Compound  Symmetry  System  Method  Remark  Result
Sr2PtSn6(0001) slab  No. 164  12.0 Å thick film  PBEsol  doubtful: the cells may differ in a second way, such as a distortion that only some of them made, so their differences needn't come from the stated change  DOS near EF (about ±0.2 eV) 0.588 states/eV per atom
vanadium disilicide (VSi2)  No. 70  (100)-plane biaxial strain: -1.5%  HSE06  -  DOS near EF (about ±0.2 eV) 0.269 states/eV per atom; E_strain 8.410 meV/atom; mean biaxial stress (tension positive) -7.469 GPa
ZrW2MoN2(110) slab  No. 99  4.3 Å thick film  rev-vdW-DF2  doubtful  DOS near EF (about ±0.2 eV) 0.920 states/eV per atom
Si2Ge3C  No. 44  (001)-plane biaxial strain: +0.5%  GFN1-xTB (tight binding)  -  DOS near EF (about ±0.2 eV) 0.027 states/eV per atom; E_strain 0.374 meV/atom; mean biaxial stress (tension positive) 0.650 GPa
Y4HfN5  No. 87  -  optPBE-vdW  -  DOS near EF (about ±0.2 eV) 0.142 states/eV per atom
MnRuSi4  No. 123  keeping the MnFeSi4 lattice  r2SCAN  -  DOS near EF (about ±0.2 eV) 0.437 states/eV per atom
Hf5Al  No. 189  keeping the Ti5Al lattice  HSE06  -  DOS near EF (about ±0.2 eV) 0.386 states/eV per atom
Be2Ru  P63/mmc  (10-10) surface, 7.5 Å film  MS-PBEl  -  DOS near EF (about ±0.2 eV) 0.685 states/eV per atom
PtCo3Ni  No. 160  uniaxially strained by +1.5% along [010], zero transverse strain  HSEsol  -  DOS near EF (about ±0.2 eV) 0.263 states/eV per atom; spin polarization around the Fermi energy -6.20 %; largest on-site spin moment 2.308 Bohr magnetons; E_strain -24.65 meV/atom; uniaxial stress (tension positive) 1.676 GPa
Sc2GeC  No. 194  -  LDA  -  DOS near EF (about ±0.2 eV) 0.294 states/eV per atom
TiPt2S2Se4  No. 156  -  revTPSS  -  DOS near EF (about ±0.2 eV) 0.232 states/eV per atom
nickel monosilicide (NiSi)  No. 129  -  r2SCAN  -  DOS near EF (about ±0.2 eV) 0.268 states/eV per atom; mean carrier speed at the Fermi energy 5.992 10⁵ m/s